1. Mn3Co4Pt (Amm2): DFT (r2SCAN) shear modulus μ 71 GPa, elastic modulus 185 GPa
2. Ba2GaGeAs (P21/m): r2SCAN+rVV10 shear modulus μ 10.6 GPa, elastic modulus 28.2 GPa, Poisson's ratio ν 0.32, mass density 4.93 g cm⁻³, K 22.2 GPa, universal elastic anisotropy (AU) 10
3. Sc4CS3 (Cmmm, #65): DFT (r2SCAN) shear modulus μ 82.8 GPa, elastic modulus 200 GPa, Poisson's ratio ν 0.21, mass density 3.62 g cm⁻³, K 115 GPa, universal elastic anisotropy (AU) 0.18
4. V5O6 (P3112): DFT (r2SCAN) shear modulus μ 96 GPa, elastic modulus 244 GPa
5. NdNi2P2 (I4/mmm, #139): DFT (r2SCAN) shear modulus μ 87.4 GPa, elastic modulus 217 GPa, Poisson's ratio ν 0.24, mass density 7.28 g cm⁻³, K 138 GPa, universal elastic anisotropy (AU) 0.37
6. Ruddlesden–Popper NaPrTiO4: DFT (r2SCAN) shear modulus μ 57.1 GPa, elastic modulus 149 GPa, Poisson's ratio ν 0.30, mass density 5.02 g cm⁻³, K 125 GPa, universal elastic anisotropy (AU) 0.51
7. BaSrCuSi3 (Fmmm, #69): DFT (r2SCAN) shear modulus μ 48.3 GPa, elastic modulus 115 GPa, Poisson's ratio ν 0.19, mass density 4.30 g cm⁻³, K 62.2 GPa, universal elastic anisotropy (AU) 0.29
8. AgInS2 (R3m): DFT (r2SCAN) shear modulus μ 18 GPa, elastic modulus 49 GPa
9. ordered Cu3Ta0.6Nb0.4S4 (P-42m, #111): DFT (r2SCAN) shear modulus μ 27.2 GPa, elastic modulus 67.2 GPa, Poisson's ratio ν 0.24, mass density 4.66 g cm⁻³, K 42.7 GPa, universal elastic anisotropy (AU) 0.69
10. C11H10N2O2S2 (P-1, #2): r2SCAN+rVV10 shear modulus μ 5.1 GPa, elastic modulus 13.7 GPa, Poisson's ratio ν 0.33, mass density 1.64 g cm⁻³, K 12.9 GPa, universal elastic anisotropy (AU) 5.0
11. BaFe2(P2O7)2 (P-1, #2): r2SCAN+U shear modulus μ 44.7 GPa, elastic modulus 106 GPa, Poisson's ratio ν 0.19, mass density 3.49 g cm⁻³, K 54.5 GPa, universal elastic anisotropy (AU) 0.40
12. CuAl2-type iron hemiboride: DFT (r2SCAN) shear modulus μ 138 GPa